First-principles data

Task: estimate the r²SCAN+U result for In$_{2}$MoO$_{5}$ in I$\bar{4}$, No. 82.
Answer: unit cell volume 989.6 Å³, number of atoms in the cell 80 and volume per atom 12.37 Å³

Task: estimate the r2SCAN result for La$_{3}$NPBi in P2$_{1}$/m, No. 11.
Answer: unit-cell volume (12 atoms) 376.0 Å³